Formula & Space group & Functional & Remark & Result \\
\hline
NiAs-type ScTe & - & r²SCAN+D4 & - & unit cell volume 101.4 Å³; number of formula units Z 2 \\
fcc Co & - & DFT (PBE) & - & volume of the conventional unit cell (4 atoms) 44.10 Å³; volume per atom 11.02 Å³ \\
magnesite (MgCO$_3$) & - & PET-OMat (a learned potential that was trained on PBE), at its own relaxed structure and not DFT's & - & volume of the conventional unit cell (hexagonal axes) 289.5 Å³; number of formula units Z 6 \\
Tl$_3$SbO$_3$ & R3m & MACE-MPA-0 (machine-learned potential) & - & conventional cell volume (hexagonal axes) 507.2 Å³; number of atoms in the cell 21 \\
fcc Ag & - & DFT (r2SCAN) & - & unit cell volume 69.13 Å³; number of atoms in the cell 4; volume per atom 17.28 Å³ \\
MgTa$_2$B$_6$ & R-3m & DFT (r2SCAN) & - & unit-cell volume (hexagonal axes) 244.6 Å³; number of atoms in the cell 27; volume per atom 9.060 Å³ \\
LiO$_4$Cl & P4$_2$/nmc & DFT (PBEsol) & doubtful & cell volume 172.6 Å³; number of atoms in the cell 12; volume per atom 14.38 Å³ \\
Gd$_2$Rh$_3$Al & R-3m & DFT (r2SCAN) & - & volume of the conventional unit cell (hexagonal axes) 323.1 Å³; number of formula units Z 3 \\
InAl$_3$As$_4$ & Pc & DFT (r2SCAN) & - & unit cell volume 386.0 Å³; number of formula units Z 2 \\
Co$_3$Ni$_2$Ga$_4$Ge$_2$ & Immm & DFT (r2SCAN) & - & cell volume V 279.2 Å³; number of atoms in the cell 22 \\
PrNiP & P63/mmc & DFT (r2SCAN) & - & cell volume (12 atoms) 223.8 Å³ \\
GaAl$_4$PAs$_4$ & Cm & GAM & - & cell volume 466.5 Å³; number of formula units Z 2 \\
tetragonal Mg₂RuF₆ & No. 136 & DFT (r2SCAN) & - & volume of the unit cell (Z = 2) 206.3 Å³ \\
GaBi$_3$Se$_3$Te$_3$ & Pm & r²SCAN+rVV10 & - & unit cell volume (Z = 1) 304.5 Å³; volume per atom 30.45 Å³ \\
SnSb & P6/mmm & DFT (PBEsol) & - & unit cell volume 54.36 Å³; number of formula units Z 1 \\
Sr$_3$Rh$_2$Ge$_2$ & I4/mmm & DFT (r2SCAN) & - & cell volume V 415.5 Å³; number of atoms in the cell 14; volume per atom 29.68 Å³ \\
C8H6BrN3O2 & P-1 & r²SCAN+D3(BJ) & - & conventional cell volume 427.4 Å³; number of atoms in the cell 40 \\
PdBe$_2$B & P-3m1 & DFT (r2SCAN) & - & volume of the unit cell (4 atoms) 39.96 Å³ \\
AlInGaBAs$_4$ & Pm & hybrid DFT (HSE06) & - & unit-cell volume (Z = 1) 172.5 Å³ \\
GeHfO$_3$ & P2$_1$/m & DFT (PBEsol) & - & cell volume V (10 atoms) 132.5 Å³ \\
ZrAlGe & Cmcm & DFT (r2SCAN) & - & cell volume (Z = 4) 219.2 Å³ \\
ziesite (Cu$_2$V$_2$O$_7$) & - & HSEsol & not the ground state & cell volume V (44 atoms) 575.4 Å³ \\
Ni$_{12}$GaTe$_{20}$Cl$_3$ & C2/m & r²SCAN+rVV10 & - & cell volume (144 atoms) 3396 Å³ \\
WAs & P4/nmm & DFT (r2SCAN) & - & conventional cell volume (4 atoms) 62.86 Å³; volume per atom 15.72 Å³ \\
SrCa$_{16}$Cu$_{31}$O$_{63}$F & P1 & r²SCAN+U & - & unit cell volume 1243 Å³; number of formula units Z 1 \\
LuGaO$_3$ & P6$_3$/mmc & DFT (PBE) & - & cell volume V (Z = 2) 123.8 Å³; volume per atom 12.38 Å³ \\
CoF2 & P42/mnm & DFT-LDA & - & unit cell volume (Z = 2) 64.52 Å³ \\
BaSrMg$_2$Bi$_4$ & I4mm & DFT (PBEsol) & - & conventional cell volume (16 atoms) 511.0 Å³; volume per atom 31.94 Å³ \\
MgLaAgPb$_2$ & I-4m2 & DFT (PBEsol) & - & volume of the unit cell (10 atoms) 262.8 Å³ \\
SiGe3O8 & Cc & DFT (PBEsol) & - & cell volume V 614.1 Å³; number of formula units Z 4; volume per atom 12.79 Å³ \\
BiInSb2Se6 & Cm & r²SCAN+D3(BJ) & - & conventional cell volume (20 atoms) 547.2 Å³; volume per atom 27.36 Å³ \\
Sc$_5$PdGe$_4$ & P4/mmm & DFT (PBEsol) & - & volume of the unit cell 180.2 Å³; number of formula units Z 1; volume per atom 18.02 Å³ \\